With PBE0, we obtain for K2SCl4 (space group I4/mmm) a volume of the conventional unit cell of 426.3 Å³ and a number of formula units Z of 2. Calculations on CaTi2Te5 (space group C2/m) with DFT-r2SCAN yield a conventional cell volume of 4733 Å³, a number of formula units Z of 20 and a volume per atom of 29.58 Å³. Calculations on Y3W(PO4)4 (space group P1) with DFT-r2SCAN yield a unit cell volume of 273.8 Å³ and a number of atoms in the cell of 24. With DFT-r2SCAN, we obtain for tetragonal SiSe₂ (space group No. 122) a unit cell volume (12 atoms) of 317.1 Å³. With DFT-r2SCAN, we obtain for trigonal SnGeC₄ (space group No. 156) a conventional cell volume (12 atoms) of 133.4 Å³. Calculations on RuSn2 (space group P42/mnm) with SevenNet-l3i5 (machine-learned potential) yield a volume of the conventional unit cell of 144.9 Å³, a number of atoms in the cell of 6 and a volume per atom of 24.14 Å³. Calculations on AlB2-type YB₂ (space group No. 191) with DFT-PBEsol yield a cell volume of 35.47 Å³ and a number of formula units Z of 1. With HSE12s, we obtain for tetragonal Ni₃Nb₂Ti (space group No. 123) (remark: doubtful: it relaxed to a cell whose proportions differ from the given one's by over 8%) a cell volume of 82.17 Å³ and a number of atoms in the cell of 6. Calculations on Pt3Cd (space group Pm-3m) with DFT-PBE yield a volume of the unit cell of 65.97 Å³, a number of atoms in the cell of 4 and a volume per atom of 16.49 Å³. Calculations on In2Al2PSb3 (space group Cmm2) with DFT-r2SCAN yield a volume of the conventional unit cell of 474.3 Å³, a number of formula units Z of 2 and a volume per atom of 29.65 Å³. With r2SCAN+U+rVV10, we obtain for tetragonal VKBr₂F₂ (space group No. 123) a volume of the unit cell of 131.9 Å³ and a number of atoms in the cell of 6. With DFT-PBEsol, we obtain for tetragonal Ir₂RbAs₂ (space group No. 139) a volume of the unit cell of 221.0 Å³ and a number of atoms in the cell of 10. Calculations on LaAgSeS (space group P3m1) with DFT (LDA) yield a unit cell volume (12 atoms) of 305.2 Å³ and a volume per atom of 25.44 Å³. Calculations on Y2Zr2O7 (space group C2/m) with DFT-PBEsol yield a unit cell volume of 354.1 Å³, a number of atoms in the cell of 22 and a volume per atom of 16.10 Å³. With DFT-r2SCAN, we obtain for HgMo6S8 (space group P-1) a volume of the conventional unit cell (Z = 1) of 302.9 Å³. Calculations on rock-salt LiCl (space group Fm-3m) with DFT-r2SCAN yield a cell volume (Z = 4) of 134.0 Å³ and a volume per atom of 16.75 Å³. With rVV10, we obtain for monoclinic Ni₂VSe₆ (space group No. 12) a unit cell volume of 373.6 Å³ and a number of formula units Z of 2. Calculations on triclinic Cu₃LaTl₂F₁₂ (space group No. 2) with r2SCAN+U yield a unit cell volume of 265.5 Å³ and a number of atoms in the cell of 18. Calculations on tetragonal Pb₃BaO₄ (space group No. 107) with DFT-HSE06 yield a volume of the unit cell of 362.9 Å³ and a number of formula units Z of 2. With PET-OMAD-S (machine-learned potential), we obtain for trigonal ScBAl₂N₄ (space group No. 156) a volume of the unit cell of 164.0 Å³ and a number of formula units Z of 2. Calculations on ReTeS (space group F-43m) with r2SCAN+rVV10 yield a cell volume V (48 atoms) of 1023 Å³ and a volume per atom of 21.32 Å³. Calculations on monoclinic AlPdCu₅La₂ (space group No. 8) with PET-OMat-S (machine-learned potential) yield a volume of the conventional unit cell (18 atoms) of 323.3 Å³ and a volume per atom of 17.96 Å³. Calculations on rhombohedral Bi₂O₃ (space group No. 160) with r2SCAN+D3(BJ) yield a cell volume V (hexagonal axes) of 275.0 Å³, a number of formula units Z of 3 and a volume per atom of 18.33 Å³. Calculations on rhombohedral LaAlO3 (space group R-3c) with DFT-HSE06 yield a unit cell volume (hexagonal axes) of 325.2 Å³ and a number of atoms in the cell of 30. Calculations on Ge3Si (space group P-4m2) with vdW-DF-cx yield a unit cell volume of 88.36 Å³, a number of formula units Z of 1 and a volume per atom of 22.09 Å³. With DFT-HSE06, we obtain for rhombohedral TiBaS₃ (space group No. 167) a unit cell volume (hexagonal axes) of 661.9 Å³ and a number of formula units Z of 6. Calculations on tetragonal InAuCuTi (space group No. 119) with DFT-HSE06 yield a unit cell volume (8 atoms) of 135.2 Å³. Calculations on cubic CoN (space group No. 216) with DFT (LDA) yield a unit cell volume (Z = 4) of 72.70 Å³ and a volume per atom of 9.088 Å³. With PET-OMat-S (machine-learned potential), we obtain for orthorhombic GePbCSn (space group No. 25) a volume of the conventional unit cell (Z = 1) of 97.91 Å³. With r2SCAN+rVV10, we obtain for tetragonal Ag₃CuBa₂Sb₄ (space group No. 115) a cell volume V of 260.3 Å³ and a number of atoms in the cell of 10. Calculations on tetragonal SnY₂MgN₄ (space group No. 121) with DFT-HSE06 yield a unit cell volume of 257.2 Å³, a number of atoms in the cell of 16 and a volume per atom of 16.08 Å³. With PBE+U, we obtain for monoclinic Nb₂ZnNi₂O₈ (space group No. 15) a unit cell volume (Z = 4) of 592.8 Å³ and a volume per atom of 11.40 Å³.